Zn2Ga2Sn [I4/mmm]
functional: r²SCAN
Im ε_inter at ħω = 0.5 eV: 52
Im ε_inter at ħω = 0.75 eV: 44
Im ε_inter at ħω = 1 eV: 47
Im ε_inter at ħω = 1.25 eV: 77
Im ε_inter at ħω = 1.5 eV: 68
Im ε_inter at ħω = 2 eV: 37

Ca4SnTl3 [P4/mmm]
functional: r²SCAN
Im ε_inter at ħω = 3 eV: 7.5
Im ε_inter at ħω = 5 eV: 5.6